Calculated properties

We ran r²SCAN+U on rhombohedral F6TiZr (space group R-3m, rhombohedral) and found that its vibrational free energy at 50 K is 48 meV per atom, its vibrational free energy at 100 K is 45 meV per atom, its vibrational free energy at 200 K is 30 meV per atom, its vibrational free energy at 298 K is 6 meV per atom, its vibrational free energy at 600 K is -107 meV per atom and its vibrational free energy at 1000 K is -314 meV per atom.